Computed values

r2SCAN+rVV10 gives gamma-palladous chloride [P2₁/c] (at 600 K) a median group velocity v_g of the heat carriers in the most thermally resistive direction of 1.0 km/s and a median phonon scattering time for heat-carrying modes in the direction of poorest heat conduction of 6.5 ps.
r²SCAN gives NbCo₄Rh [F4̄3m] (remark: metallic, and in good metals electrons carry most of the heat) a bulk/shear modulus ratio of 2.74, a longitudinal speed of sound of 5.88 km/s, a transverse elastic wave velocity v_t of 2.91 km/s, a Debye velocity of 3.27 km/s, a θ_Debye of 420 K and a minimum lattice contribution to the thermal conductivity of 1.2 W m⁻¹ K⁻¹.
r2SCAN+rVV10 gives ordered KTe₀.₅Se₀.₅ [Pnma] a main component V_zz of the EFG tensor at Se of -26.0 ×10²¹ V/m² and a (V_xx − V_yy)/V_zz at the Se site of 0.58.
r²SCAN predicts that Ti₃B₂ [P4/mbm] has a Ti 3d projected DOS at the Fermi level (states/eV per Ti atom) of 0.72 and a B 2p projected DOS at the Fermi level (states/eV per B atom) of 0.13.